DFT results

Formula, Space group, Theory, Volume of the conventional unit cell (6 atoms) [Å³]
KRbMg2P2, P4mm, DFT (PBEsol), 152.6